At the r²SCAN+U+rVV10 level, MnRb2Br6 [Fm-3m] shows a number of 4p electrons per rubidium atom in filled states of 6.0, a centre of gravity of the occupied Rb 4p states with respect to the top of the valence band of -9.29 eV, a number of 3d electrons per manganese atom in filled states of 5.2, a centre of gravity of the occupied Mn 3d states with respect to the top of the valence band of -4.07 eV, a number of 4p electrons per bromine atom in filled states of 5.5 and a centre of gravity of the occupied Br 4p states with respect to the top of the valence band of -1.65 eV. At the DFT-r2SCAN level, Al2CS [R-3m] shows a magnetization M of 0.00 μB/atom.